Computed values

## Ca5AgO6 (space group #12), (131) slab, Ca5AgO6 termination above Ca5AgO6
DFT-r2SCAN results
Ag magnetic moment (topmost sites, within atomic spheres): 0.33 μ_B

## Ba2CaTe3 (space group #164), La substituting for Ba, at the allowed chemical potentials that minimize its formation energy
r²SCAN+rVV10 with HSE06 band edges results
defect formation energy at mid-gap: -0.75 eV

## Pb2Hg2SeTe3 (space group #166)
DFT-HSE06 results
theoretical band-gap energy: 0.0 eV

## Zr2TiAl (space group Fm-3m), Sc substituting for Zr, 1 in 16
PBEsol+DMFT results
largest screened d-shell local moment in the paramagnetic phase: 1.327 μ_B
maximum instantaneous local moment of a d shell: 1.985 μ_B

## La8RuRh2Pt (space group #10)
DFT-r2SCAN results
Ru-site V_zz: -5.48 ×10²¹ V/m²
ruthenium electric field gradient (EFG) asymmetry parameter: 0.50
size of the Ru NMR quadrupolar coupling C_Q: 60.9 MHz
highest ν_NQR(Ru): 17.5 MHz
Rh-site V_zz: 5.60 ×10²¹ V/m²
rhodium electric field gradient (EFG) asymmetry parameter: 0.89

## Ag5Au4Zn2 (space group #10)
DFT-r2SCAN results
theoretical band-gap energy: 0.0 eV

## Tl2Sc2US6 (space group #12)
r²SCAN+rVV10 results
energy above the hull (EAH): 31 meV atom⁻¹
atomisation energy per atom: 5.05 eV per atom
crystallographic density D_x: 5.42 g/cm³
E_form (SOC): -1.601 eV per atom

## YAg3S3 (space group #148), n-type conduction
HSE06 with spin–orbit coupling results
Seebeck coefficient α for a doping density of 1e+18/cm³ at 600 K: -491 μV/K
Seebeck coefficient α for a doping density of 1e+19/cm³ at 600 K: -300 μV/K
Seebeck coefficient α for a doping density of 1e+20/cm³ at 600 K: -156 μV/K
Seebeck coefficient α for a doping density of 1e+21/cm³ at 600 K: -99 μV/K

## SrCuScSe3 (space group #11), Li substituting for Sr, at the allowed chemical potentials that minimize its formation energy
r²SCAN with HSE06 band edges results
charge-state 0 formation energy (E_F at the VB maximum): 0.72 eV
charge-state -1 formation energy (E_F at the VB maximum): 0.76 eV

## KVWO6 (space group #9)
DFT-r2SCAN results
mean atomic volume: 15 Å^3/atom

## SrPa2Se5 (space group I4/mcm)
r²SCAN+rVV10 results
magnetic polarization J: 0.11 T
spin polarization at the Fermi level: 100 %

## Sr2AgCoN2 (space group #47)
Boltzmann equation in r²SCAN results
mean phonon Γ/ω (r2SCAN, 300 K): 2.2 %

## monetite (dicalcium phosphate) (space group #1), free holes
r²SCAN with spin–orbit coupling results
remark: The holes are so heavy that they may hop rather than move in bands, which the calculation assumes
Seebeck coefficient α for a doping density of 1e+18/cm³ at room temperature: 751 μV/K
Seebeck coefficient α for a doping density of 1e+19/cm³ at room temperature: 553 μV/K
Seebeck coefficient α for a doping density of 1e+20/cm³ at room temperature: 354 μV/K
Seebeck coefficient α for a doping density of 1e+21/cm³ at room temperature: 148 μV/K

## ottemannite tin sesquisulfide (space group #62), neutral Sn monovacancy, Sn-rich growth conditions, 4c site at fractional coordinates (0.02, 0.25, 0.17)
r²SCAN+rVV10 results
unrelaxed defect formation energy: 2.96 eV
Δμ_tot: 0.0 μ_B

## CuPt-ordered Ga2AsP
DFT-HSE06 results
theoretical band-gap energy: 1.9 eV
experiment: GaP0.5As0.5 (alloy, F-43m): band gap 2.05 eV

## Ta2Nb3Mo3 (space group #71)
DFT-r2SCAN results
Ta-site V_zz: -4.04 ×10²¹ V/m²
tantalum electric field gradient (EFG) asymmetry parameter: 0.18
size of the Ta NMR quadrupolar coupling C_Q: 310 MHz
highest ν_NQR(Ta): 66.2 MHz

## Ni5PdS8 (space group #216)
DFT-r2SCAN results
average QTAIM atomic volume of Ni: 10.0 Å³
average QTAIM atomic volume of Pd: 18.6 Å³
average QTAIM atomic volume of S: 18.5 Å³

## Rb2TbScTe4 (space group #10), Tb monovacancy
r²SCAN+rVV10 with HSE06 band edges results
remark: further charges may be stable
zero-phonon line (ZPL) for electron capture at q = -2: 0.72 eV
E_rel (e⁻ capture at q = -2): 0.31 eV
average phonon energy for electron capture in charge state -2: 16 meV
lower bound on the Huang–Rhys factor S for electron capture in charge state -2: 18.8
classical ΔE_b for nonradiative electron capture at charge -2: 0.14 eV
luminescence peak if a centre of charge -2 captures an electron radiatively: 0.42 eV

## Fd-3m Ge(100) on C2/m As2Te3(100)
r²SCAN+rVV10 with HSE06 band edges results
valence band step from As2Te3 to Ge: 0.49 eV
conduction band step from As2Te3 to Ge: 0.49 eV

## InSe3 (space group P1)
HSE06 with spin–orbit coupling results
undoped electrical conductivity over relaxation time along the best-conducting direction at 900 K: 0.0037 ×10¹⁸ per Ω m s
second-largest principal value of intrinsic σ/τ at 900 K: 0.0010 ×10¹⁸ per Ω m s
undoped conductivity-to-relaxation-time ratio in the third most conductive principal direction at 900 K: 0.00086 ×10¹⁸ per Ω m s

## MgFePd6 (space group #123), (001)-plane biaxial strain: +2%
MVS results
net spin moment: 0.6 μB per atom

## boron arsenide (space group #166)
GW (G0W0@PBEsol) results
theoretical band-gap energy: 0.9 eV
experiment: BAs (zincblende, F-43m): band gap 1.82 eV

## Pd3Zn2Si (space group #65)
DFT-r2SCAN results
ΔH_f: -0.5 eV per atom

## Hg8SeTe7 (space group #25)
DFT-HSE06 results
theoretical band-gap energy: 0.0 eV

## zirconium pentatelluride (space group #63)
r²SCAN+rVV10 results
Zr-site V_zz: -3.57 ×10²¹ V/m²
size of the Zr NMR quadrupolar coupling C_Q: 15.2 MHz
highest ν_NQR(Zr): 4.54 MHz

## SrRh2Si2 (space group #70)
DFT-r2SCAN results
g(E_F): 0.33 per eV per atom

## SrFe(PO4)F2 (space group #14)
r²SCAN+U results
nearest-neighbour P–O distance: 1.51 Å
nearest-neighbour Fe–O distance: 1.93 Å
nearest-neighbour Fe–F distance: 1.94 Å
nearest-neighbour Sr–F distance: 2.53 Å

## HfTaN3 (space group #62)
DFT-r2SCAN results
m_h* along c: 0.34 m_e
hole effective mass along the a axis: 0.46 m_e
m*_h,b: 1.2 m_e

## NaAlS2 (space group #166)
PET-OMAD-S (machine-learned potential) results
Hill shear modulus: 39.68 GPa
E_Hill: 97.56 GPa
elastic constant C11: 134.7 GPa
elastic constant C12: 40.72 GPa
elastic constant C13: 25.72 GPa
elastic constant C33: 97.02 GPa

## K2PuHfTe4 (space group #10)
r²SCAN+rVV10 results
magnetic polarization J: 0.26 T
spin polarization at the Fermi level: 92 %

## CdZn3Se2Te2 (space group Pmm2)
TASK results
theoretical widest gap in the density of states around E_F: 2.072 eV
theoretical energy gap between occupied and unoccupied states: 2.072 eV

## LaPd2GeSi (space group #107)
DFT-r2SCAN results
volume-normalized absorption cross section of a small nanosphere in water (400–700 nm): 25 μm²/μm³
volume-normalized absorption cross section of a small nanosphere in water (700–1350 nm): 7.2 μm²/μm³